Task: estimate the PET-MAD-S 1.6 (machine-learned potential) result for LiSr2CuAs2 (space group P-6m2).
Answer: C44 36.95 GPa, polycrystalline Poisson's ratio ν (Hill average) 0.185, longitudinal sound speed in the polycrystalline material 4.659 km s⁻¹, polycrystalline transverse sound velocity 2.896 km s⁻¹ and θ_D from the mean sound velocity 334.6 K

Task: estimate the GGA-PBEsol result for Nb3TiC2Sn2 (space group P3m1).
Answer: C44 105.5 GPa, polycrystalline Poisson's ratio ν (Hill average) 0.284, longitudinal sound speed in the polycrystalline material 5.722 km s⁻¹, polycrystalline transverse sound velocity 3.143 km s⁻¹ and θ_D from the mean sound velocity 420.4 K

Q: What does MACE-MPA-0 (machine-learned potential) give for GaCr3Mn2S8 (space group R-3m) (remark: not the ground state)?
A: The C44 is 18.82 GPa, the polycrystalline Poisson's ratio ν (Hill average) is 0.353, the longitudinal sound speed in the polycrystalline material is 5.436 km s⁻¹, the polycrystalline transverse sound velocity is 2.594 km s⁻¹ and the θ_D from the mean sound velocity is 325.0 K.

Task: estimate the GGA-PBEsol result for SnAgZr (space group F-43m).
Answer: C44 41.77 GPa, intraband plasma frequency ω_p (isotropic average) 4.048 eV, (ρλ)_avg over directions 14.16 10⁻¹⁶ Ω m², polycrystalline Poisson's ratio ν (Hill average) 0.359, longitudinal sound speed in the polycrystalline material 4.346 km s⁻¹ and polycrystalline transverse sound velocity 2.040 km s⁻¹

Q: What does PET-OMat-S (machine-learned potential) give for AlCuNi2 (space group P4/mmm)?
A: The C44 is 121.8 GPa, the polycrystalline Poisson's ratio ν (Hill average) is 0.296, the longitudinal sound speed in the polycrystalline material is 6.073 km s⁻¹, the polycrystalline transverse sound velocity is 3.270 km s⁻¹ and the θ_D from the mean sound velocity is 481.4 K.